SnSi$_3$C$_2$Ge$_2$ (P3m1) by MACE-MPA-0 (machine-learned potential) => cell volume (8 atoms) 127.7 Å³
Pd5ZnSe (P4/mmm) by r²SCAN => unit cell volume (7 atoms) 109.5 Å³, volume per atom 15.64 Å³
AuBiAs (P2$_1$3) by PET-MAD-S 1.6 (machine-learned potential) => unit cell volume (Z = 4) 291.0 Å³, volume per atom 24.25 Å³
In$_3$SbSeTe$_5$ (Cm) by PET-OMAD-S (machine-learned potential) => volume of the unit cell (Z = 2) 585.3 Å³
BaLa$_2$Ga$_2$As$_4$ (P$\bar{1}$) by r²SCAN => cell volume V (Z = 4) 1008 Å³
PdSn4 (Ccce) by PET-OMAD-S (machine-learned potential) => unit cell volume 469.5 Å³, number of formula units Z 4
La4SnI5 (C2/m) by r²SCAN+rVV10 => unit cell volume 795.0 Å³, number of atoms in the cell 20, volume per atom 39.75 Å³
SnMoO$_5$ (P2$_1$/m) by rev-vdW-DF2 => volume of the conventional unit cell (14 atoms) 177.1 Å³